First-principles data

Within r2SCAN+rVV10, ordered Cs0.5Rb0.5SbSe2 (C2, monoclinic) is found to have a formation energy of -0.80 eV/atom.